{"compound": "orthorhombic Sc6Ir5Zn", "space_group": "Immm", "method": "DFT-r2SCAN", "intensity reflection coefficient at 450 nm [%]": 32, "intensity reflection coefficient at 550 nm [%]": 47, "intensity reflection coefficient at 633 nm [%]": 61, "intensity reflection coefficient at 650 nm [%]": 64}
{"compound": "rhombohedral CuAgAu4Zn2", "space_group": "R-3m", "method": "DFT-r2SCAN", "intensity reflection coefficient at 450 nm [%]": 47, "intensity reflection coefficient at 550 nm [%]": 80, "intensity reflection coefficient at 633 nm [%]": 93, "intensity reflection coefficient at 650 nm [%]": 94}
{"compound": "hexagonal LaPt3Ge2", "space_group": "P63/mmc", "method": "DFT-r2SCAN", "intensity reflection coefficient at 450 nm [%]": 43, "intensity reflection coefficient at 550 nm [%]": 49, "intensity reflection coefficient at 633 nm [%]": 53, "intensity reflection coefficient at 650 nm [%]": 54}
{"compound": "YCu3Ga2", "space_group": "P63/mmc", "method": "DFT-r2SCAN", "intensity reflection coefficient at 450 nm [%]": 41, "intensity reflection coefficient at 550 nm [%]": 61, "intensity reflection coefficient at 633 nm [%]": 63, "intensity reflection coefficient at 650 nm [%]": 63}
{"compound": "rhombohedral Y2Pd15Ag2", "space_group": "R-3m", "method": "DFT-r2SCAN", "intensity reflection coefficient at 450 nm [%]": 54, "intensity reflection coefficient at 550 nm [%]": 56, "intensity reflection coefficient at 633 nm [%]": 60, "intensity reflection coefficient at 650 nm [%]": 61}
{"compound": "tetragonal Sr2Pt4ZnGe3", "space_group": "P-4m2", "method": "DFT-r2SCAN", "intensity reflection coefficient at 450 nm [%]": 49, "intensity reflection coefficient at 550 nm [%]": 53, "intensity reflection coefficient at 633 nm [%]": 59, "intensity reflection coefficient at 650 nm [%]": 60}
{"compound": "ScMgAgAu", "space_group": "F-43m", "method": "DFT-r2SCAN", "intensity reflection coefficient at 450 nm [%]": 43, "intensity reflection coefficient at 550 nm [%]": 52, "intensity reflection coefficient at 633 nm [%]": 55, "intensity reflection coefficient at 650 nm [%]": 58}
{"compound": "monoclinic SrCaLa2Se4", "space_group": "P2/m", "method": "r²SCAN+rVV10", "intensity reflection coefficient at 450 nm [%]": 10, "intensity reflection coefficient at 550 nm [%]": 11, "intensity reflection coefficient at 633 nm [%]": 17, "intensity reflection coefficient at 650 nm [%]": 17}
{"compound": "HfZrAuIn", "space_group": "P4mm", "method": "DFT-r2SCAN", "intensity reflection coefficient at 450 nm [%]": 44, "intensity reflection coefficient at 550 nm [%]": 44, "intensity reflection coefficient at 633 nm [%]": 50, "intensity reflection coefficient at 650 nm [%]": 53}
{"compound": "NbMnFeGe", "space_group": "F-43m", "method": "DFT-r2SCAN", "intensity reflection coefficient at 450 nm [%]": 51, "intensity reflection coefficient at 550 nm [%]": 47, "intensity reflection coefficient at 633 nm [%]": 51, "intensity reflection coefficient at 650 nm [%]": 52}
{"compound": "orthorhombic Mg2Pt2Zn", "space_group": "Immm", "method": "DFT-r2SCAN", "intensity reflection coefficient at 450 nm [%]": 47, "intensity reflection coefficient at 550 nm [%]": 45, "intensity reflection coefficient at 633 nm [%]": 47, "intensity reflection coefficient at 650 nm [%]": 49}
{"compound": "cubic TaNbCrRu", "space_group": "F-43m", "method": "DFT-r2SCAN", "intensity reflection coefficient at 450 nm [%]": 60, "intensity reflection coefficient at 550 nm [%]": 64, "intensity reflection coefficient at 633 nm [%]": 68, "intensity reflection coefficient at 650 nm [%]": 69}
{"compound": "hexagonal Ni2Ta9S6", "space_group": "P-62m", "method": "DFT-r2SCAN", "intensity reflection coefficient at 450 nm [%]": 43, "intensity reflection coefficient at 550 nm [%]": 44, "intensity reflection coefficient at 633 nm [%]": 52, "intensity reflection coefficient at 650 nm [%]": 53}
{"compound": "LaScAs2", "space_group": "R-3m", "method": "DFT-r2SCAN", "intensity reflection coefficient at 450 nm [%]": 37, "intensity reflection coefficient at 550 nm [%]": 38, "intensity reflection coefficient at 633 nm [%]": 37, "intensity reflection coefficient at 650 nm [%]": 37}
{"compound": "Ta3CoAl2C", "space_group": "Fd-3m", "method": "DFT-r2SCAN", "intensity reflection coefficient at 450 nm [%]": 49, "intensity reflection coefficient at 550 nm [%]": 53, "intensity reflection coefficient at 633 nm [%]": 56, "intensity reflection coefficient at 650 nm [%]": 56}
{"compound": "hexagonal Sc3RuAl3Sn2", "space_group": "P-62m", "method": "DFT-r2SCAN", "intensity reflection coefficient at 450 nm [%]": 53, "intensity reflection coefficient at 550 nm [%]": 45, "intensity reflection coefficient at 633 nm [%]": 45, "intensity reflection coefficient at 650 nm [%]": 47}
{"compound": "tetragonal La3ScMg2", "space_group": "P4/mmm", "method": "DFT-r2SCAN", "intensity reflection coefficient at 450 nm [%]": 58, "intensity reflection coefficient at 550 nm [%]": 59, "intensity reflection coefficient at 633 nm [%]": 59, "intensity reflection coefficient at 650 nm [%]": 59}
{"compound": "hexagonal Zr10Si3Sb3", "space_group": "P-62m", "method": "DFT-r2SCAN", "intensity reflection coefficient at 450 nm [%]": 49, "intensity reflection coefficient at 550 nm [%]": 48, "intensity reflection coefficient at 633 nm [%]": 51, "intensity reflection coefficient at 650 nm [%]": 52}
{"compound": "tetragonal La4Co3Ga16", "space_group": "P4/mmm", "method": "DFT-r2SCAN", "intensity reflection coefficient at 450 nm [%]": 61, "intensity reflection coefficient at 550 nm [%]": 60, "intensity reflection coefficient at 633 nm [%]": 61, "intensity reflection coefficient at 650 nm [%]": 61}
{"compound": "cubic SrIrAs", "space_group": "P213", "method": "DFT-r2SCAN", "intensity reflection coefficient at 450 nm [%]": 51, "intensity reflection coefficient at 550 nm [%]": 53, "intensity reflection coefficient at 633 nm [%]": 42, "intensity reflection coefficient at 650 nm [%]": 41}
{"compound": "tetragonal SrNiIrB2", "space_group": "I-4m2", "method": "DFT-r2SCAN", "intensity reflection coefficient at 450 nm [%]": 36, "intensity reflection coefficient at 550 nm [%]": 44, "intensity reflection coefficient at 633 nm [%]": 46, "intensity reflection coefficient at 650 nm [%]": 48}
{"compound": "rhombohedral Y8As3PS4", "space_group": "R-3m", "method": "DFT-r2SCAN", "intensity reflection coefficient at 450 nm [%]": 24, "intensity reflection coefficient at 550 nm [%]": 17, "intensity reflection coefficient at 633 nm [%]": 6, "intensity reflection coefficient at 650 nm [%]": 4}
{"compound": "tetragonal ZrIrCu2", "space_group": "I4/mmm", "method": "DFT-r2SCAN", "intensity reflection coefficient at 450 nm [%]": 57, "intensity reflection coefficient at 550 nm [%]": 55, "intensity reflection coefficient at 633 nm [%]": 50, "intensity reflection coefficient at 650 nm [%]": 49}
{"compound": "monoclinic Rh3IrSn4", "space_group": "Pm", "method": "DFT-r2SCAN", "intensity reflection coefficient at 450 nm [%]": 49, "intensity reflection coefficient at 550 nm [%]": 55, "intensity reflection coefficient at 633 nm [%]": 57, "intensity reflection coefficient at 650 nm [%]": 57}